compound, symmetry, theory, result
orthorhombic ordered VW1.5Mo1.5, Immm, r²SCAN, Fermi-level DOS projected onto V 3d orbitals (per eV per V atom) 0.65; Fermi-level DOS projected onto W 5d orbitals (per eV per W atom) 0.29; Fermi-level DOS projected onto Mo 4d orbitals (per eV per Mo atom) 0.31
MgZnGa, P-6m2, r²SCAN, Fermi-level DOS projected onto Zn 3d orbitals (per eV per Zn atom) 0.011; Fermi-level DOS projected onto Ga 4s orbitals (per eV per Ga atom) 0.064; Fermi-level DOS projected onto Ga 4p orbitals (per eV per Ga atom) 0.39
orthorhombic Zr5BaN7, Cmcm, r²SCAN, Fermi-level DOS projected onto Ba 5d orbitals (per eV per Ba atom) 0.053; Fermi-level DOS projected onto Zr 4d orbitals (per eV per Zr atom) 0.30; Fermi-level DOS projected onto N 2p orbitals (per eV per N atom) 0.046
SrPd3Be2, P6/mmm, r²SCAN, Fermi-level DOS projected onto Sr 4d orbitals (per eV per Sr atom) 0.26; Fermi-level DOS projected onto Pd 4d orbitals (per eV per Pd atom) 0.13
LaYCu10, Pmmm, r²SCAN, Fermi-level DOS projected onto La 5d orbitals (per eV per La atom) 1.20; Fermi-level DOS projected onto La 4f orbitals (per eV per La atom) 0.090; Fermi-level DOS projected onto Y 4d orbitals (per eV per Y atom) 1.03; Fermi-level DOS projected onto Cu 3d orbitals (per eV per Cu atom) 0.14
Heusler AlHfPd2, -, r²SCAN, Fermi-level DOS projected onto Pd 4d orbitals (per eV per Pd atom) 0.32; Fermi-level DOS projected onto Hf 5d orbitals (per eV per Hf atom) 0.91; Fermi-level DOS projected onto Al 3p orbitals (per eV per Al atom) 0.43
orthorhombic Sn2GeTe3, Immm, r2SCAN+rVV10, Fermi-level DOS projected onto Sn 5s orbitals (per eV per Sn atom) 0.00; Fermi-level DOS projected onto Sn 5p orbitals (per eV per Sn atom) 0.002; Fermi-level DOS projected onto Ge 4s orbitals (per eV per Ge atom) 0.00; Fermi-level DOS projected onto Ge 4p orbitals (per eV per Ge atom) 0.021; Fermi-level DOS projected onto Te 5s orbitals (per eV per Te atom) 0.001; Fermi-level DOS projected onto Te 5p orbitals (per eV per Te atom) 0.001
WNi4Pt5, P4/mmm, r²SCAN, Fermi-level DOS projected onto W 5d orbitals (per eV per W atom) 0.80; Fermi-level DOS projected onto Ni 3d orbitals (per eV per Ni atom) 1.27; Fermi-level DOS projected onto Pt 5d orbitals (per eV per Pt atom) 0.53
tetragonal Nb2ZrGe2, P4/mbm, r²SCAN, Fermi-level DOS projected onto Zr 4d orbitals (per eV per Zr atom) 0.38; Fermi-level DOS projected onto Nb 4d orbitals (per eV per Nb atom) 0.39; Fermi-level DOS projected onto Ge 4s orbitals (per eV per Ge atom) 0.003; Fermi-level DOS projected onto Ge 4p orbitals (per eV per Ge atom) 0.044
rhombohedral Au2PdCa, R-3m, r²SCAN, Fermi-level DOS projected onto Ca 3d orbitals (per eV per Ca atom) 0.20; Fermi-level DOS projected onto Pd 4d orbitals (per eV per Pd atom) 0.18; Fermi-level DOS projected onto Au 5d orbitals (per eV per Au atom) 0.070
hexagonal Mn3Nb2Si, P63/mmc, r²SCAN, Fermi-level DOS projected onto Nb 4d orbitals (per eV per Nb atom) 0.81; Fermi-level DOS projected onto Mn 3d orbitals (per eV per Mn atom) 0.80; Fermi-level DOS projected onto Si 3p orbitals (per eV per Si atom) 0.24
Zn3In3Ga8, Immm, r²SCAN, Fermi-level DOS projected onto Zn 3d orbitals (per eV per Zn atom) 0.012; Fermi-level DOS projected onto In 5s orbitals (per eV per In atom) 0.15; Fermi-level DOS projected onto In 5p orbitals (per eV per In atom) 0.27; Fermi-level DOS projected onto Ga 4s orbitals (per eV per Ga atom) 0.085; Fermi-level DOS projected onto Ga 4p orbitals (per eV per Ga atom) 0.30